Computed values

With r2SCAN, we obtain for CaPt₂Y₂ (P4/mbm) an energy above the convex hull of 40 meV/atom, an E_coh of 5.39 eV per atom, an electronic DOS g(EF) of 0.79 per eV per atom, an unrenormalised electronic heat capacity coefficient of 9.35 mJ/(mol K²), a mass density of 8.46 g/cm^3 and a formation energy per atom including spin-orbit coupling of -1.030 eV per atom. Calculations on Co₂Ga₉ (P2₁/c) with r2SCAN yield an energy above the convex hull of 29 meV/atom, an E_coh of 3.29 eV per atom, an electronic DOS g(EF) of 0.23 per eV per atom, an unrenormalised electronic heat capacity coefficient of 6.1 mJ/(mol K²) and a mass density of 7.43 g/cm^3. With r2SCAN, we obtain for Pt₂SiSnTi₂ (P-4m2) an average linear CTE at 300 K of 6.849 10⁻⁶/K, a thermodynamic Grüneisen parameter γth at 300 K of 1.631, a Cp(300 K) of 138.54 J/(mol K) and an entropy S at T = 298.15 K of 177.18 J/(mol K). With PBEsol+DMFT, we obtain for HgIr₂La₂Rh (C2/m) (remark: doubtful: the result may have an error that comes from the set-up or the analysis) a Sommerfeld constant of 11.580 mJ/(mol K²). Calculations on Ir2PtNi (I-4m2) with PBEsol+DMFT yield a Sommerfeld constant of 14.676 mJ/(mol K²). With r2SCAN, we obtain for Cu₄GaGe (Imma) an energy above the convex hull of 74 meV/atom, an E_coh of 3.71 eV per atom, an electronic DOS g(EF) of 0.19 per eV per atom, an unrenormalised electronic heat capacity coefficient of 2.70 mJ/(mol K²) and a mass density of 8.53 g/cm^3. Calculations on Ho₈Na₆O₁₈ (P2₁/c) with r2SCAN, harmonic, at constant volume yield a harmonic heat capacity CV at 298 K (r2SCAN) of 659 J/(mol K). With PBEsol, we obtain for In4AlAs5 (I-4m2) a minimum optical phonon frequency ω_min at the Γ point (imaginary modes negative) of 37.93 cm-1, an average linear CTE at 300 K of 3.968 10⁻⁶/K, a thermodynamic Grüneisen parameter γth at 300 K of 0.484, a Cp(300 K) of 235.2 J/(mol K) and an entropy S at T = 298.15 K of 376.3 J/(mol K). With r2SCAN, we obtain for GaNiRh₆ (C2/m) an energy above the convex hull of 44 meV/atom, an E_coh of 5.18 eV per atom, an electronic DOS g(EF) of 0.90 per eV per atom, an unrenormalised electronic heat capacity coefficient of 17.04 mJ/(mol K²) and a mass density of 11.55 g/cm^3. Calculations on Fe₄GaTa (F-43m) with r2SCAN yield an energy above the convex hull of 93 meV/atom, an E_coh of 4.97 eV per atom, an electronic DOS g(EF) of 0.46 per eV per atom, an unrenormalised electronic heat capacity coefficient of 6.48 mJ/(mol K²), a mass density of 10.16 g/cm^3 and a formation energy per atom including spin-orbit coupling of -0.057 eV per atom. Calculations on Hf3Zr3Al2 (R32) with r2SCAN yield an energy above the convex hull of 99 meV/atom, an E_coh of 5.62 eV per atom, an electronic DOS g(EF) of 0.90 per eV per atom, an unrenormalised electronic heat capacity coefficient of 17.04 mJ/(mol K²), a mass density of 8.58 g/cm^3 and a formation energy per atom including spin-orbit coupling of -0.203 eV per atom. Calculations on Ca2Pd4Ga3 (Cmce) with r2SCAN yield an energy above the convex hull of 5 meV/atom, an E_coh of 4.03 eV per atom, an electronic DOS g(EF) of 0.38 per eV per atom, an unrenormalised electronic heat capacity coefficient of 8.01 mJ/(mol K²) and a mass density of 7.36 g/cm^3. With PBEsol+DMFT, we obtain for Rh2CoGe (I4/mmm) a Sommerfeld constant of 34.656 mJ/(mol K²). Calculations on Ag₂CoPt₃Sc₂ (Fmmm) with PBEsol+DMFT yield a Sommerfeld constant of 30.480 mJ/(mol K²). With r2SCAN, we obtain for SrCuSi (P63/mmc) an energy above the convex hull of 31 meV/atom, an E_coh of 3.84 eV per atom, an electronic DOS g(EF) of 0.61 per eV per atom, an unrenormalised electronic heat capacity coefficient of 4.32 mJ/(mol K²) and a mass density of 4.39 g/cm^3. With r2SCAN, we obtain for Ta3RuRh2 (Imma) an energy above the convex hull of 65 meV/atom, an E_coh of 7.27 eV per atom, an electronic DOS g(EF) of 0.84 per eV per atom, an unrenormalised electronic heat capacity coefficient of 11.88 mJ/(mol K²), a mass density of 14.99 g/cm^3 and a formation energy per atom including spin-orbit coupling of -0.433 eV per atom. With PET-OMat, harmonic, on a structure that the potential relaxed and DFT didn't, we obtain for BaCr₂Te₄ (Pnma) a MLIP ratio of the top to the bottom of the first phonon gap (1 if gapless) of 1.33, a vibrational zero-point energy calculated with a machine learning force field of 22.0 meV/atom and a vibrational entropy at 298 K by a learned potential of 293.3 J/(mol K). Calculations on CoNb₃Te₆ (P6₃22) with r2SCAN yield an energy above the convex hull of 62 meV/atom, an E_coh of 4.21 eV per atom, an electronic DOS g(EF) of 0.45 per eV per atom, an unrenormalised electronic heat capacity coefficient of 10.6 mJ/(mol K²), a mass density of 7.45 g/cm^3 and a formation energy per atom including spin-orbit coupling of -0.443 eV per atom. Calculations on Ba₂RhZn₄ (I4/mmm) with r2SCAN yield an energy above the convex hull of 85 meV/atom, an E_coh of 2.45 eV per atom, an electronic DOS g(EF) of 0.63 per eV per atom, an unrenormalised electronic heat capacity coefficient of 10.29 mJ/(mol K²) and a mass density of 5.30 g/cm^3. With r2SCAN+U, we obtain for GaO₈V₃Zn₂ (R-3) a phonon entropy Sph(50 K) of 8 J/(mol K), a phonon entropy Sph(100 K) of 45 J/(mol K), a phonon entropy Sph(200 K) of 141 J/(mol K), a phonon entropy Sph(298 K) of 234 J/(mol K), a phonon entropy Sph(600 K) of 442 J/(mol K) and a phonon entropy Sph(1000 K) of 612 J/(mol K). With r2SCAN, we obtain for AuPt₁₂Sb₃ (P4/mmm) an energy above the convex hull of 70 meV/atom, an E_coh of 5.08 eV per atom, an electronic DOS g(EF) of 0.40 per eV per atom, an unrenormalised electronic heat capacity coefficient of 15.0 mJ/(mol K²), a mass density of 18.28 g/cm^3 and a formation energy per atom including spin-orbit coupling of -0.093 eV per atom. Calculations on Ba₅O₉Pt₂ (P321) with r2SCAN yield a phonon entropy Sph(50 K) of 53 J/(mol K), a phonon entropy Sph(100 K) of 147 J/(mol K), a phonon entropy Sph(200 K) of 309 J/(mol K), a phonon entropy Sph(298 K) of 434 J/(mol K), a phonon entropy Sph(600 K) of 688 J/(mol K) and a phonon entropy Sph(1000 K) of 886 J/(mol K). Calculations on C₃In₂N₆ (R-3c) with r2SCAN yield a CV at 50 K of 31 J/(mol K), a CV at 100 K of 81 J/(mol K), a CV at 200 K of 144 J/(mol K), a CV at 298 K of 178 J/(mol K), a CV at 600 K of 224 J/(mol K) and a CV at 1000 K of 250 J/(mol K). With r2SCAN, we obtain for Sc₃Zn₁₁ (Immm) an energy above the convex hull of 11 meV/atom, an E_coh of 2.33 eV per atom, an electronic DOS g(EF) of 0.48 per eV per atom, an unrenormalised electronic heat capacity coefficient of 16.0 mJ/(mol K²) and a mass density of 6.33 g/cm^3. Calculations on FeGa₂Zr₆ (P-62m) with PBEsol, quasi-harmonic to first order, at constant pressure, with the electrons' part, if any yield a constant-pressure heat capacity at 300 K calculated with PBEsol of 224.1 J/(mol K). Calculations on BiCa₂Ge₃Pt₄ (P-4m2) with r2SCAN yield an energy above the convex hull of 88 meV/atom, an E_coh of 4.79 eV per atom, an electronic DOS g(EF) of 0.45 per eV per atom, an unrenormalised electronic heat capacity coefficient of 10.5 mJ/(mol K²), a mass density of 10.55 g/cm^3 and a formation energy per atom including spin-orbit coupling of -0.671 eV per atom. With r2SCAN, we obtain for KNp₂PdS₄ (Cmcm) an energy above the convex hull of 15 meV/atom, an E_coh of 4.91 eV per atom, an electronic DOS g(EF) of 0.23 per eV per atom, an unrenormalised electronic heat capacity coefficient of 4.40 mJ/(mol K²), a mass density of 6.46 g/cm^3 and a formation energy per atom including spin-orbit coupling of -1.692 eV per atom. With PBEsol+DMFT, we obtain for fluorite-type cobalt disilicide (CoSi2) (-3% strain applied along the [111] axis) a Sommerfeld constant of 2.583 mJ/(mol K²). In experiments on unstrained CoSi2 (Fm-3m), the Sommerfeld coefficient is 3.69 mJ/(mol K²) (low-temperature specific heat). With r2SCAN, we obtain for InB4P4Sb (I-4) a minimum optical phonon frequency ω_min at the Γ point (imaginary modes negative) of 139.0 cm-1, an average linear CTE at 300 K of 4.060 10⁻⁶/K, a thermodynamic Grüneisen parameter γth at 300 K of 0.788, a Cp(300 K) of 177.4 J/(mol K) and an entropy S at T = 298.15 K of 161.8 J/(mol K). Calculations on AlNiO₄Zn (C2/c) with r2SCAN+U yield a phonon entropy Sph(50 K) of 2.8 J/(mol K), a phonon entropy Sph(100 K) of 16.8 J/(mol K), a phonon entropy Sph(200 K) of 59.5 J/(mol K), a phonon entropy Sph(298 K) of 102.2 J/(mol K), a phonon entropy Sph(600 K) of 203.0 J/(mol K) and a phonon entropy Sph(1000 K) of 287.0 J/(mol K). With r2SCAN, we obtain for GaInN₄Sc₂ (Cmmm) an average linear CTE at 300 K of 11.50 10⁻⁶/K, a thermodynamic Grüneisen parameter γth at 300 K of 2.363, a Cp(300 K) of 162.48 J/(mol K) and an entropy S at T = 298.15 K of 157.76 J/(mol K). With r2SCAN, we obtain for GeNi₄SiSr₂ (P-3m1) an energy above the convex hull of 11 meV/atom, an E_coh of 4.29 eV per atom, an electronic DOS g(EF) of 0.54 per eV per atom, an unrenormalised electronic heat capacity coefficient of 10.16 mJ/(mol K²) and a mass density of 5.68 g/cm^3.